DFT results

Crystal; Space group; Theory; Result
orthorhombic Be₃Si₂B₂O₁₀; Pbcn, No. 60; r2SCAN; "frequency of the strongest IR mode between 770 and 1250 cm⁻¹ 793 cm^-1; strength of the most intense infrared absorption line from 770 to 1250 cm⁻¹, normalised to the whole-spectrum total 12 %; band strength A of the most intense infrared absorption within 770–1250 cm⁻¹ 1751 km/mol per formula unit; integrated infrared intensity per unit volume over the 770–1250 cm⁻¹ region 61.57 km/mol per Å³"
CaWO4; I41/a; r2SCAN; "frequency of the strongest IR mode between 770 and 1250 cm⁻¹ 794 cm^-1; band strength A of the most intense infrared absorption within 770–1250 cm⁻¹ 1837 km/mol per formula unit; integrated infrared intensity per unit volume over the 770–1250 cm⁻¹ region 35.38 km/mol per Å³"